Simulation summary

Calculations on intermetallic Th₂MgRuTl in P2₁/m, monoclinic with DFT-r2SCAN yield a real permittivity ε′ at 633 nm of -2.8 and a dielectric loss factor ε″ at 633 nm wavelength of 24.
Calculations on intermetallic Sc₄Cu₂In₅ in P2/m, monoclinic with DFT-r2SCAN yield a real permittivity ε′ at 633 nm of -3.0 and a dielectric loss factor ε″ at 633 nm wavelength of 17.
With DFT-r2SCAN, we obtain for lanthanum ruthenium germanide (LaRuGe₂) in Pnma, orthorhombic a real permittivity ε′ at 633 nm of 1.8 and a dielectric loss factor ε″ at 633 nm wavelength of 18.
Calculations on CaMn7O12 in Im-3 with r2SCAN+U yield a real permittivity ε′ at 633 nm of 2.2 and a dielectric loss factor ε″ at 633 nm wavelength of 2.6.
Calculations on Ta6RhPt5 in Immm with DFT-r2SCAN yield a real permittivity ε′ at 633 nm of -1.8 and a dielectric loss factor ε″ at 633 nm wavelength of 34.
Calculations on thorium iridium arsenide (Th₂IrAs₂) in P6₃/mmc, hexagonal with DFT-r2SCAN yield a real permittivity ε′ at 633 nm of 5.4 and a dielectric loss factor ε″ at 633 nm wavelength of 16.
With DFT-r2SCAN, we obtain for Ca2Co in I4/mmm a real permittivity ε′ at 633 nm of -3.8 and a dielectric loss factor ε″ at 633 nm wavelength of 14.
Calculations on Ni2FeSi in P4/mmm with DFT-r2SCAN yield a real permittivity ε′ at 633 nm of -5.1 and a dielectric loss factor ε″ at 633 nm wavelength of 37.
With DFT-r2SCAN, we obtain for yttrium platinum arsenide (YPt₃As) in I4mm, tetragonal a real permittivity ε′ at 633 nm of -3.4 and a dielectric loss factor ε″ at 633 nm wavelength of 16.
With r2SCAN+rVV10, we obtain for Zr2PTe2 in R-3m a real permittivity ε′ at 633 nm of 12 and a dielectric loss factor ε″ at 633 nm wavelength of 11.
With DFT-r2SCAN, we obtain for intermetallic RhPt₂Ga₂ in P3̄m1, trigonal a real permittivity ε′ at 633 nm of -3.4 and a dielectric loss factor ε″ at 633 nm wavelength of 21.
Calculations on intermetallic TiV₂Re₃ in P4/mmm, tetragonal with DFT-r2SCAN yield a real permittivity ε′ at 633 nm of 4.1 and a dielectric loss factor ε″ at 633 nm wavelength of 24.